DFT results

scheelite-type KTcO4 [I41/a] (at 300 K) was studied in r²SCAN, where its lattice component of thermal conductivity (κl) equals 0.91 W/(m·K) and its ρc_v equals 1.88 MJ/(m³ K).